Computed values

With r2SCAN, we obtain for ZnZr6N4 (space group Cmcm) a distance to the convex hull of 18 meV/atom, a cohesive energy of the solid of 6.49 eV/atom, an electronic DOS g(EF) of 0.34 per eV per atom, a band value of the electronic specific heat coefficient of 8.9 mJ/(mol K²) and a density of 7.07 g cm⁻³.